Simulation summary

With r2SCAN, we obtain for Sr2Ir2Zn (Immm) a ħω_p (intraband, unscreened) of 4.07 eV, a minimum unscreened plasma energy over polarizations of 2.41 eV, a lowest plasmon energy of 12.23 eV, a quasi-static Q_LSPR (−ε_1/ε_2) at 633 nm of 0.13, a solar absorptance at zero transmittance of 49 % and a T_lum (film thickness 10 nm) of 35 %.

With r2SCAN+U and HSE06, we obtain for Ni3Se4O10Cl2 (C2/m, #12) a strongest infrared line wavenumber of 583 cm⁻¹, an integrated intensity of the strongest infrared absorption band of 3046 km/mol, an infrared intensity sum of 9460 km/mol and a frequency of the highest polar LO mode of 910 cm⁻¹.

With Boltzmann equation in r2SCAN, we obtain for chalcopyrite CuAlSe2 (I-42d, #122) a ratio of coherence conductivity κ_c to total lattice thermal conductivity κ_L at 300 K (BTE with the r2SCAN functional) of 1.97 %, a lattice thermal conductivity anisotropy ratio κ_max/κ_min at 300 K (BTE, r2SCAN) of 1.09, a smallest eigenvalue of the κ_L tensor at 300 K (r2SCAN-BTE) of 5.55 W/(m K), a r2SCAN BTE mode-averaged phonon linewidth normalized by frequency at 300 K of 1.74 % and an average κ_L at 300 K (BTE, r2SCAN) of 5.72 W/(m K).

With r2SCAN, we obtain for Hf6P2S (C2/m, #12) an average volume per atom of 18.5 Å3/atom.

With r2SCAN, we obtain for NiAgIn (Cmcm) an ε″ (interband, 0.5 eV) of 41, an ε″ (interband, 0.75 eV) of 13, an ε″ (interband, 1 eV) of 11, an ε″ (interband, 1.25 eV) of 13, an ε″ (interband, 1.5 eV) of 13 and an ε″ (interband, 2 eV) of 12.

With r2SCAN, we obtain for Rh5AuZn6 (Immm, #71) a (ρλ)_max (worst transport axis) of 14.2 ×10⁻¹⁶ Ω m².

With r2SCAN, we obtain for Ge2Sn2S3Se (R3m) (+3.38% shear strain between [1-100] and [0001]) (remark: doubtful: it relaxed to a cell whose proportions differ from the given one's by over 8%) a lowest optical phonon frequency at Γ (imaginary shown as negative) of 35.09 cm⁻¹.

With r2SCAN, we obtain for GdSi2 on Si(110), with segregated Al a γ_int of 0.65 J m-2.

Calculations on KMn2Cl6 (C2/m, #12) with r2SCAN+U+rVV10 yield a saturation magnetization of 0.44 T.

With r2SCAN, we obtain for V4AlC2Sb (P-6m2, #187) a Fermi-level density of states g(E_F) in the presence of SOC of 0.58 per eV per atom.

Calculations on wurtzite GaAs with HSE06 with spin–orbit coupling yield a Seebeck coefficient at zero doping and T = 600 K of -757 uV/K and a Seebeck coefficient at zero doping and T = 900 K of -527 uV/K.

With r2SCAN, we obtain for ordered Ba1.5Ca0.5Ag (C2/m, #12) a plasma frequency of 1.70 eV, a root-mean-square Fermi velocity of 2.42 ×10⁵ m/s, a ρ_0λ product of 44.8 ×10⁻¹⁶ Ω m², a plasma frequency along the direction where it is lowest of 1.56 eV, a maximum Drude plasma frequency of 1.82 eV and a ρλ along the most favorable axis of 40.8 ×10⁻¹⁶ Ω m².

Calculations on Zn5In (C2/m) with r2SCAN yield a CIE L* of 90, a CIE a* of 0.00, a CIE b* of -3 and a metric chroma C*_ab of 3.

With PBEsol, we obtain for KBiTe2 (R-3m, #166) an average volume per atom of 35.9 Å3/atom.

With r2SCAN, we obtain for PaSc3Ru3 (R3m) a mean imaginary part of the interband dielectric function from 800 to 2500 nm of 36.

With r2SCAN+rVV10, we obtain for CsNaTcO4 (I-4, #82) a computed electronic band gap of 0.70 eV.

With HSE06, we obtain for neutral silicon on the platinum site (Si_{Pt}) (site 2 of 3) in ordered YPt2Ge1.5Si0.5 (P-4m2, #115) (30-atom simulation cell, with respect to the elemental phases) (remark: doubtful: it includes the strain energy of another functional's geometry) a defect formation energy of 1.21 eV.

Calculations on BaTeO3 (Pnma, #62) with r2SCAN yield an electron effective mass along [100] of 1.5 m_0, an electron effective mass along the b axis of 1.6 m_0 and an electron effective mass along [001] of 5.1 m_0.

Calculations on Co3NiPt4 (I4/mmm, #139) with r2SCAN yield a spectral width of the hyperbolic regime of 0.00 eV and a mean imaginary part of the interband dielectric function from 800 to 2500 nm of 36.

Calculations on Ni3Al2 (P63/mmc) with r2SCAN yield an ε″ (interband, 3 eV) of 8.1 and an ε″ (interband, 5 eV) of 8.6.

With r2SCAN, we obtain for YPt7Ge2 (I4/mmm, #139) a mass per unit volume of 15.78 g/cm^3, a decomposition energy (negative if stable) of 10 meV/atom, a cohesive energy per atom of 5.87 eV per atom and a DOS(E_F) of 0.28 per eV per atom.

Calculations on CaLaMg2Ag4 (R-3m, #166) with r2SCAN yield a (ρλ)_max (worst transport axis) of 18.8 ×10⁻¹⁶ Ω m².

With G0W0 from r2SCAN, plus r2SCAN's shift by spin-orbit coupling, we obtain for BaSnS2 (P2_1/c, #14) (r2SCAN+rVV10 optimized structure) a computed minimum vertical gap between the valence and conduction bands of 2.93 eV. Experiment gives it a band gap of 2.4 eV (monoclinic).

With r2SCAN+rVV10, we obtain for P6/mmm TaB2(10-11) on Pnma GeS(100) a shortest interatomic distance across the interface of 2.31 Å and an interface dipole of 0.236 eV.

Calculations on Rb5IrO6 (C2/m) with r2SCAN yield a formation enthalpy of -1.28 eV per atom.

Calculations on Tl2AgPuCl6 (P2_1/c, #14) with r2SCAN+U yield a saturation magnetization of 0.20 T.

Calculations on CuFeF5 (P-1, #2) with HSE06 yield a highest Fe on-site moment magnitude within atom-centered spheres of 4.11 μB and a highest Cu on-site moment magnitude within atom-centered spheres of 0.80 μB.

With PET-OMat-S (machine-learned potential), we obtain for V3Ru4Zn (R-3m, #166) a formation enthalpy of -0.29 eV per atom.

Calculations on RbUO3Cl (P2_1/m, #11) with r2SCAN yield a C11 of 50.5 GPa, a C12 of 21.7 GPa, a C13 of 11.9 GPa, a C22 of 109 GPa, a C23 of 9.9 GPa and a C33 of 28.5 GPa.

With r2SCAN, we obtain for CuNi4Se8 (F-43m, #216) a distance between the nearest copper and selenium atoms of 2.36 Å and a distance between the nearest nickel and selenium atoms of 2.37 Å.

With HLE17, we obtain for ScPtAgAl (F-43m, #216) (cell parameters taken from ScPtCuAl) an average DOS within approximately ±0.2 eV of the Fermi level of 0.543 states/eV per atom and a mean Fermi speed of 4.934 10⁵ m/s.

With r2SCAN+U+rVV10, we obtain for TlIn2VCl6 (P2_1/c, #14) an energy above the ground-state hull of 89 meV/atom, a mass per unit volume of 4.30 g/cm^3 and a formation enthalpy with spin-orbit coupling of -1.190 eV per atom.